Task: estimate the r2SCAN+U result for Ba$_2$Fe$_3$F$_{10}$ (P2$_1$/c, #14).
Answer: bulk modulus divided by modulus of rigidity 2.86, longitudinal sound velocity 4.48 km/s, transverse sound velocity 2.19 km/s, Debye sound velocity v$_D$ 2.46 km/s, Debye temperature θ$_D$ 302 K and κ$_{min}$ 0.84 W/m-K

Q: What does HSE06 give for F on O's site next to Ge on Al's site in alpha-Al2O3 (R-3c) (remark: some electrons of F_O–Ge_Al(-3) may be the host's own)?
A: The (0/3-) level relative to the valence band maximum is 7.35 eV and the (0/3-) level's depth below the conduction band minimum is 0.75 eV.

Q: What does rVV10 give for C$_{26}$H$_{12}$Se$_8$ (P$\bar{1}$, #2)?
A: The hole eff. mass (directional harmonic avg.) is 1.890 m_0, the G$_{Hill}$ is 5.45 GPa, the Hill-averaged Young's modulus is 14.54 GPa and the Poisson's ratio from the Hill-averaged bulk and shear moduli is 0.335.

Q: What does r2SCAN+rVV10 give for In3Sn2GeTe6 (C2/m)?
A: The nearest-neighbour bond length d(Ge–Te) is 3.03 Å, the nearest-neighbour bond length d(In–Te) is 3.08 Å and the nearest-neighbour bond length d(Sn–Te) is 3.10 Å.